First-principles data

Cd2ZnS2Se [Cmc21]; Stillinger-Weber (force field); volume of the conventional unit cell 578.2 Å³; number of formula units Z 4; volume per atom 24.09 Å³
CoS2 [Pa-3]; revPBE; unit cell volume 170.8 Å³; number of atoms in the cell 12
ordered Ir4CuAl2.5Ga0.5 [Amm2]; PET-OMAD-S (machine-learned potential); conventional cell volume (32 atoms) 422.9 Å³; volume per atom 13.22 Å³
NbRu [R-3m]; PW91; unit cell volume (hexagonal axes, Z = 3) 96.61 Å³
Ta4VC4 [I4/m]; PET-OMat-S (machine-learned potential); conventional cell volume (18 atoms) 213.6 Å³
Be2Al2O5 [Cmc21]; DFT-r2SCAN; unit cell volume 337.0 Å³; number of atoms in the cell 36
tantalum disilicide (TaSi2) [Fddd]; DFT-PBE; volume of the conventional unit cell 355.2 Å³; number of atoms in the cell 24; volume per atom 14.80 Å³
Mo3Te5 [R-3m]; r2SCAN+rVV10; unit-cell volume (hexagonal axes) 6122 Å³; number of formula units Z 30; volume per atom 25.51 Å³
Ba2NiAg3Si2 [P3m1]; MACE-MPA-0 (machine-learned potential); conventional cell volume (Z = 1) 196.1 Å³
KRbNbBr2I4 [C2]; DFT-r2SCAN; unit cell volume 693.8 Å³; number of formula units Z 2
nickel(II) telluride (NiTe) [I4/m]; DFT-r2SCAN; unit cell volume (Z = 8) 320.3 Å³
InAl4N4As [I-4]; DFT-r2SCAN; conventional cell volume (20 atoms) 265.1 Å³
HfSnO4 [Cmmm]; DFT-PBE; unit cell volume 152.6 Å³; number of formula units Z 2
V4In2CN [P-3m1]; DFT-r2SCAN; unit cell volume (8 atoms) 105.0 Å³
RuAl6Ge2 [P-62m]; DFT-r2SCAN; unit cell volume (Z = 1) 147.6 Å³
ordered YGaI2.5Cl1.5 [P1]; rVV10; unit cell volume 443.4 Å³; number of atoms in the cell 12; volume per atom 36.95 Å³
PdNi5 [P-62m]; PET-OMat-S (machine-learned potential); unit cell volume 69.86 Å³; number of atoms in the cell 6
PtNiAl3 [P3m1]; DFT (LDA); conventional cell volume 72.06 Å³; number of atoms in the cell 5
CrCo2Ge Heusler alloy; DFT (LDA); cell volume (16 atoms) 176.7 Å³; volume per atom 11.04 Å³
NaLiZnS2 [P3m1]; AM05; volume of the conventional unit cell (5 atoms) 91.47 Å³
SrCaFe2O5 [P4/mmm]; DFT-r2SCAN; volume of the conventional unit cell (Z = 1) 109.4 Å³
magnesium cyanamide (MgCN2) [P63/mmc]; DFT (LDA); unit cell volume (8 atoms) 83.47 Å³
CsUTiTe5 [Pmma]; DFT-PBEsol; unit cell volume (Z = 2) 510.7 Å³
Zr2Nb2Ge3 [C2/m]; DFT-HSE06; volume of the unit cell (Z = 2) 256.0 Å³
TiSn2O6 [C2]; DFT-r2SCAN; unit-cell volume (18 atoms) 229.5 Å³
cubic inverse perovskite Ca3GeO; DFT-PBEsol; volume of the unit cell (5 atoms) 101.8 Å³
zincblende boron nitride; DFT-r2SCAN; volume of the unit cell (8 atoms) 47.17 Å³
H2SiO [P21/m]; r2SCAN+D4; cell volume V 303.8 Å³; number of formula units Z 6
Cr4Mg [P-1]; DFT-r2SCAN; volume of the conventional unit cell (5 atoms) 62.39 Å³; volume per atom 12.48 Å³
Ag2CuIn [F-43m]; DFT-r2SCAN; unit cell volume 271.3 Å³; number of formula units Z 4
AgAlTe2 [I-42d]; BLYP; cell volume (16 atoms) 534.9 Å³
Ba3Al4 [Immm]; DFT-PBEsol; cell volume V 472.4 Å³; number of formula units Z 2